Computed values

With r2SCAN + SOC, we obtain for holes in KNaS2O7 (space group P-1) (remark: The holes are so heavy that they may hop rather than move in bands, which the calculation assumes) a maximum power factor divided by relaxation time at 300 K of 5.3 ×10¹⁰ W/(m K² s), a maximum power factor divided by relaxation time at 600 K of 5.2 ×10¹⁰ W/(m K² s) and a maximum power factor divided by relaxation time at 900 K of 4.4 ×10¹⁰ W/(m K² s). Calculations on holes in InS (space group R-3m) with HSE06 + SOC yield a maximum power factor divided by relaxation time at 300 K of 6.7 ×10¹⁰ W/(m K² s), a maximum power factor divided by relaxation time at 600 K of 16 ×10¹⁰ W/(m K² s) and a maximum power factor divided by relaxation time at 900 K of 26 ×10¹⁰ W/(m K² s). With HSE06 + SOC, we obtain for conduction-band electrons in Ca2PO3N (space group Pnma) a maximum PF/τ at 300 K with a Seebeck coefficient of at least 100 μV/K in magnitude of 3.1 ×10¹⁰ W/(m K² s), a maximum PF/τ at 600 K with a Seebeck coefficient of at least 100 μV/K in magnitude of 9.2 ×10¹⁰ W/(m K² s) and a maximum PF/τ at 900 K with a Seebeck coefficient of at least 100 μV/K in magnitude of 21 ×10¹⁰ W/(m K² s). Calculations on conduction-band electrons in Sn2P2Se6 (space group P2_1/c) with r2SCAN + SOC yield a maximum power factor divided by relaxation time at 300 K of 9.0 ×10¹⁰ W/(m K² s), a maximum power factor divided by relaxation time at 600 K of 19 ×10¹⁰ W/(m K² s) and a maximum power factor divided by relaxation time at 900 K of 29 ×10¹⁰ W/(m K² s). With HSE06 + SOC, we obtain for holes in MgIn2S4 (space group Fd-3m) a maximum power factor divided by relaxation time at 300 K of 43 ×10¹⁰ W/(m K² s), a maximum power factor divided by relaxation time at 600 K of 59 ×10¹⁰ W/(m K² s) and a maximum power factor divided by relaxation time at 900 K of 66 ×10¹⁰ W/(m K² s). Calculations on electrons in Ag2ZnSiS4 (space group Pc) with r2SCAN + SOC yield a maximum power factor divided by relaxation time at 300 K of 1.9 ×10¹⁰ W/(m K² s), a maximum power factor divided by relaxation time at 600 K of 5.3 ×10¹⁰ W/(m K² s) and a maximum power factor divided by relaxation time at 900 K of 9.4 ×10¹⁰ W/(m K² s). Calculations on holes in Ag2TeS3 (space group Cc) with r2SCAN + SOC yield a maximum power factor divided by relaxation time at 300 K of 10 ×10¹⁰ W/(m K² s), a maximum power factor divided by relaxation time at 600 K of 21 ×10¹⁰ W/(m K² s) and a maximum power factor divided by relaxation time at 900 K of 29 ×10¹⁰ W/(m K² s). Calculations on electrons in In2SiS3 (space group P-1) with r2SCAN + SOC yield a maximum power factor divided by relaxation time at 300 K of 13 ×10¹⁰ W/(m K² s), a maximum power factor divided by relaxation time at 600 K of 32 ×10¹⁰ W/(m K² s) and a maximum power factor divided by relaxation time at 900 K of 41 ×10¹⁰ W/(m K² s). Calculations on holes in BaYCuTe3 (space group Cmcm) with r2SCAN + SOC (remark: The undoped crystal's own electrons and holes change the coefficient by 10 μV/K or more up to 10¹⁸ per cm³ at 600 K and up to 10¹⁹ at 900 K, and the second set's often at heavier doping and lower temperature too. Those values hang on the gap, and on giving electrons and holes the same relaxation time. r2SCAN usually makes a gap too narrow. HSE06 gives these bands a gap of 0.90 eV) yield a maximum PF/τ at 300 K with a Seebeck coefficient of at least 100 μV/K in magnitude of 3.4 ×10¹⁰ W/(m K² s). Calculations on holes in Na2HPO4·H2O (space group P-1) with HSE06 + SOC (remark: The holes are so heavy that they may hop rather than move in bands, which the calculation assumes) yield a maximum power factor divided by relaxation time at 300 K of 3.4 ×10¹⁰ W/(m K² s), a maximum power factor divided by relaxation time at 600 K of 2.6 ×10¹⁰ W/(m K² s) and a maximum power factor divided by relaxation time at 900 K of 2.3 ×10¹⁰ W/(m K² s). Calculations on conduction-band electrons in Sr4HfO6 (space group R-3c) with r2SCAN + SOC yield a maximum power factor divided by relaxation time at 300 K of 20 ×10¹⁰ W/(m K² s), a maximum power factor divided by relaxation time at 600 K of 34 ×10¹⁰ W/(m K² s) and a maximum power factor divided by relaxation time at 900 K of 37 ×10¹⁰ W/(m K² s). With HSE06 + SOC, we obtain for holes in Ca2SeS (space group R-3m) a maximum PF/τ at 300 K with a Seebeck coefficient of at least 100 μV/K in magnitude of 4.8 ×10¹⁰ W/(m K² s). Calculations on holes in BiTeSe (space group C2/m) with HSE06 + SOC yield a maximum PF/τ at 300 K with a Seebeck coefficient of at least 100 μV/K in magnitude of 15 ×10¹⁰ W/(m K² s). Calculations on conduction-band electrons in BaCN2 (space group R-3c) with HSE06 + SOC yield a maximum power factor divided by relaxation time at 300 K of 3.8 ×10¹⁰ W/(m K² s), a maximum power factor divided by relaxation time at 600 K of 9.7 ×10¹⁰ W/(m K² s) and a maximum power factor divided by relaxation time at 900 K of 15 ×10¹⁰ W/(m K² s). With r2SCAN + SOC, we obtain for conduction-band electrons in SnGe2O6 (space group C2/c) a maximum power factor divided by relaxation time at 300 K of 2.4 ×10¹⁰ W/(m K² s), a maximum power factor divided by relaxation time at 600 K of 6.7 ×10¹⁰ W/(m K² s) and a maximum power factor divided by relaxation time at 900 K of 12 ×10¹⁰ W/(m K² s). With HSE06 + SOC, we obtain for conduction-band electrons in ZnGa2Te3Se (space group P1) a maximum PF/τ at 300 K with a Seebeck coefficient of at least 100 μV/K in magnitude of 2.2 ×10¹⁰ W/(m K² s) and a maximum PF/τ at 600 K with a Seebeck coefficient of at least 100 μV/K in magnitude of 24 ×10¹⁰ W/(m K² s). Calculations on holes in AgBiMo2O8 (space group I-4) with r2SCAN + SOC (remark: The holes are so heavy that they may hop rather than move in bands, which the calculation assumes) yield a maximum power factor divided by relaxation time at 300 K of 8.5 ×10¹⁰ W/(m K² s), a maximum power factor divided by relaxation time at 600 K of 11 ×10¹⁰ W/(m K² s) and a maximum power factor divided by relaxation time at 900 K of 11 ×10¹⁰ W/(m K² s). Calculations on electrons in delafossite AgScO2 (space group R-3m) with r2SCAN + SOC yield a maximum power factor divided by relaxation time at 300 K of 4.7 ×10¹⁰ W/(m K² s), a maximum power factor divided by relaxation time at 600 K of 13 ×10¹⁰ W/(m K² s) and a maximum power factor divided by relaxation time at 900 K of 34 ×10¹⁰ W/(m K² s). With r2SCAN + SOC, we obtain for conduction-band electrons in In2SeS (space group P3m1) (remark: The undoped crystal's own electrons and holes change the coefficient by 10 μV/K or more up to 10¹⁸ per cm³ at 900 K, and the second set's often at heavier doping and lower temperature too. Those values hang on the gap, and on giving electrons and holes the same relaxation time. r2SCAN usually makes a gap too narrow. HSE06 gives these bands a gap of 1.04 eV) a maximum PF/τ at 300 K with a Seebeck coefficient of at least 100 μV/K in magnitude of 1.9 ×10¹⁰ W/(m K² s) and a maximum PF/τ at 600 K with a Seebeck coefficient of at least 100 μV/K in magnitude of 21 ×10¹⁰ W/(m K² s). Calculations on holes in MgSb2Se4 (space group C2/m) with HSE06 + SOC yield a maximum PF/τ at 300 K with a Seebeck coefficient of at least 100 μV/K in magnitude of 4.9 ×10¹⁰ W/(m K² s) and a maximum PF/τ at 600 K with a Seebeck coefficient of at least 100 μV/K in magnitude of 17 ×10¹⁰ W/(m K² s). With r2SCAN + SOC, we obtain for conduction-band electrons in LaYO2Se (space group P2_1/m) a maximum power factor divided by relaxation time at 300 K of 7.7 ×10¹⁰ W/(m K² s), a maximum power factor divided by relaxation time at 600 K of 22 ×10¹⁰ W/(m K² s) and a maximum power factor divided by relaxation time at 900 K of 33 ×10¹⁰ W/(m K² s). With r2SCAN + SOC, we obtain for holes in LaTaO4 (space group Cmc2_1) a maximum power factor divided by relaxation time at 300 K of 18 ×10¹⁰ W/(m K² s), a maximum power factor divided by relaxation time at 600 K of 28 ×10¹⁰ W/(m K² s) and a maximum power factor divided by relaxation time at 900 K of 33 ×10¹⁰ W/(m K² s). With HSE06 + SOC, we obtain for conduction-band electrons in Hf2ZrSe6 (space group C2/m) a maximum power factor divided by relaxation time at 300 K of 16 ×10¹⁰ W/(m K² s), a maximum power factor divided by relaxation time at 600 K of 40 ×10¹⁰ W/(m K² s) and a maximum power factor divided by relaxation time at 900 K of 65 ×10¹⁰ W/(m K² s). Calculations on electrons in AgRhGeS4 (space group Imma) with r2SCAN + SOC (remark: The undoped crystal's own electrons and holes change the coefficient by 10 μV/K or more up to 10¹⁸ per cm³ at 900 K, and the second set's often at heavier doping and lower temperature too. Those values hang on the gap, and on giving electrons and holes the same relaxation time. r2SCAN usually makes a gap too narrow. HSE06 gives these bands a gap of 1.52 eV) yield a maximum PF/τ at 300 K with a Seebeck coefficient of at least 100 μV/K in magnitude of 15 ×10¹⁰ W/(m K² s). Calculations on conduction-band electrons in Sr3Sc2TeO9 (space group P-3m1) with r2SCAN + SOC yield a maximum power factor divided by relaxation time at 300 K of 20 ×10¹⁰ W/(m K² s), a maximum power factor divided by relaxation time at 600 K of 25 ×10¹⁰ W/(m K² s) and a maximum power factor divided by relaxation time at 900 K of 22 ×10¹⁰ W/(m K² s). With HSE06 + SOC, we obtain for holes in perovskite BiRhO3 a maximum power factor divided by relaxation time at 300 K of 21 ×10¹⁰ W/(m K² s), a maximum power factor divided by relaxation time at 600 K of 41 ×10¹⁰ W/(m K² s) and a maximum power factor divided by relaxation time at 900 K of 51 ×10¹⁰ W/(m K² s). With r2SCAN + SOC, we obtain for holes in CaSn4Te5 (space group Immm) (remark: The undoped crystal's own electrons and holes change the coefficient by 10 μV/K or more up to 10¹⁸ per cm³ at 600 K and up to 10¹⁹ at 900 K, and the second set's often at heavier doping and lower temperature too. Those values hang on the gap, and on giving electrons and holes the same relaxation time. r2SCAN usually makes a gap too narrow. HSE06 gives these bands a gap of 0.40 eV) a maximum power factor divided by relaxation time at 300 K of 16 ×10¹⁰ W/(m K² s), a maximum power factor divided by relaxation time at 600 K of 42 ×10¹⁰ W/(m K² s) and a maximum power factor divided by relaxation time at 900 K of 67 ×10¹⁰ W/(m K² s). With r2SCAN + SOC, we obtain for conduction-band electrons in Sr3BN3 (space group P4/mmm) (remark: The undoped crystal's own electrons and holes change the coefficient by 10 μV/K or more up to 10¹⁸ per cm³ at 900 K, and the second set's often at heavier doping and lower temperature too. Those values hang on the gap, and on giving electrons and holes the same relaxation time. r2SCAN usually makes a gap too narrow. HSE06 gives these bands a gap of 1.30 eV) a maximum power factor divided by relaxation time at 300 K of 2.6 ×10¹⁰ W/(m K² s), a maximum power factor divided by relaxation time at 600 K of 11 ×10¹⁰ W/(m K² s) and a maximum power factor divided by relaxation time at 900 K of 33 ×10¹⁰ W/(m K² s). With HSE06 + SOC, we obtain for conduction-band electrons in CuAlSeS (space group Cc) a maximum power factor divided by relaxation time at 300 K of 7.1 ×10¹⁰ W/(m K² s), a maximum power factor divided by relaxation time at 600 K of 24 ×10¹⁰ W/(m K² s) and a maximum power factor divided by relaxation time at 900 K of 45 ×10¹⁰ W/(m K² s). Calculations on conduction-band electrons in Rb5SiO4(OH) (space group C2/m) with r2SCAN + SOC yield a maximum power factor divided by relaxation time at 300 K of 2.8 ×10¹⁰ W/(m K² s), a maximum power factor divided by relaxation time at 600 K of 7.6 ×10¹⁰ W/(m K² s) and a maximum power factor divided by relaxation time at 900 K of 12 ×10¹⁰ W/(m K² s). With HSE06 + SOC, we obtain for holes in tetragonal As2O5 (remark: The holes are so heavy that they may hop rather than move in bands, which the calculation assumes) a maximum power factor divided by relaxation time at 300 K of 6.4 ×10¹⁰ W/(m K² s), a maximum power factor divided by relaxation time at 600 K of 12 ×10¹⁰ W/(m K² s) and a maximum power factor divided by relaxation time at 900 K of 13 ×10¹⁰ W/(m K² s). Calculations on conduction-band electrons in Ca3MoO6 (space group R-3) with HSE06 + SOC yield a maximum power factor divided by relaxation time at 300 K of 12 ×10¹⁰ W/(m K² s), a maximum power factor divided by relaxation time at 600 K of 14 ×10¹⁰ W/(m K² s) and a maximum power factor divided by relaxation time at 900 K of 14 ×10¹⁰ W/(m K² s).